First-principles data

Crystal, Space group, Functional, Result
Pb2BiNbO6, C2/m, PBEsol, unit-cell volume (Z = 2) 296.5 Å³
MgCdCo2Te4, I-4m2, r2SCAN, unit-cell volume 374.8 Å³; number of formula units Z 2